Within r2SCAN + SOC, hole carriers in Al1 Ba1 F6 In1 (space group P3m1, trigonal) is found to have a Seebeck coefficient at 900 K (doping 1e+18 per cm³) of 817 μV/K, a Seebeck coefficient at 900 K (doping 1e+19 per cm³) of 618 μV/K, a Seebeck coefficient at 900 K (doping 1e+20 per cm³) of 420 μV/K and a Seebeck coefficient at 900 K (doping 1e+21 per cm³) of 221 μV/K.
Within r2SCAN+rVV10, Sr2Ca2Bi2Se (space group I4/mmm) is found to have a formation energy of -1.4 eV/atom.